Calculations on trigonal Ba6CuAu (space group P-31c) with r2SCAN yield a computed band gap of 0.00 eV. With HSE06+SOC, we obtain for CB electrons in monoclinic ZrGe2O6 (space group C2/c) a highest power factor over relaxation time (with a coefficient of at least 100 microvolt per K, 300 K) of 6.4 ×10¹⁰ W/(m K² s).